First-principles data

## BaGa2O(BO3)2 [R32]
DFT (r2SCAN) results
distance to the next valence band: 0.00 eV

## BiMoO4F [C2/m, #12]
DFT (r2SCAN) results
distance to the next valence band: 0.41 eV

## Na3YBi2S6 [C2/m, #12]
DFT (r2SCAN) results
distance to the next valence band: 0.45 eV

## Cs2TiI2Cl4 [I4/mmm, #139]
r2SCAN+rVV10 results
distance to the next valence band: 0.00 eV

## KBa2Ta3O10 [P4/mmm, #123]
DFT (r2SCAN) results
distance to the next valence band: 0.00 eV

## α-CsSO2F
DFT (r2SCAN) results
distance to the next valence band: 0.00 eV

## Rb2MgThSe4 [P2/m]
r2SCAN+rVV10 results
distance to the next valence band: 0.12 eV

## C3H7CdNO6 [Pna2_1, #33]
r2SCAN+rVV10 results
distance to the next valence band: 0.00 eV

## Cs2KAgO2 [Pnnm]
r2SCAN+rVV10 results
distance to the next valence band: 0.00 eV

## cubic CdO2
DFT (r2SCAN) results
distance to the next valence band: 0.00 eV

## Cs5AgBr4 [I4/mmm, #139]
r2SCAN+rVV10 results
distance to the next valence band: 2.56 eV

## NaNbSeS [P6_3mc, #186]
DFT (r2SCAN) results
distance to the next valence band: 0.54 eV

## C16H16N4O6S2 [P-1]
r2SCAN+rVV10 results
distance to the next valence band: 0.70 eV

## Rb3K3Te2S4 [P-62m, #189]
r2SCAN+rVV10 results
distance to the next valence band: 0.00 eV

## SmPaGe2O8 [I-4m2, #119]
DFT (r2SCAN) results
distance to the next valence band: 0.00 eV

## RbYP2O7 [P21/c]
DFT (r2SCAN) results
distance to the next valence band: 0.00 eV

## LiScSnF6 [P312, #149]
DFT (r2SCAN) results
distance to the next valence band: 2.74 eV

## C5H7NO3 [Fdd2, #43]
r2SCAN+rVV10 results
distance to the next valence band: 0.00 eV

## InTi2(PO4)3 [R-3c, #167]
r2SCAN+U results
distance to the next valence band: 0.00 eV

## YScS3 [Pnma, #62]
DFT (r2SCAN) results
distance to the next valence band: 0.10 eV

## ordered Ba0.5Sr1.5Ge [Pmc2_1, #26]
DFT (r2SCAN) results
distance to the next valence band: 0.15 eV

## ordered PbZr0.4Ti0.6O3 [Pmm2, #25]
DFT (r2SCAN) results
distance to the next valence band: 0.16 eV

## Sr2Bi4Ti5O18 [P1, #1]
DFT (r2SCAN) results
distance to the next valence band: 0.02 eV

## C11H16N2O4S [P2_1, #4]
r2SCAN+rVV10 results
distance to the next valence band: 0.24 eV

## GeTe2F12 [Pnnm, #58]
DFT (r2SCAN) results
distance to the next valence band: 0.00 eV

## K2Hf2O5 [Pnna]
DFT (r2SCAN) results
distance to the next valence band: 0.00 eV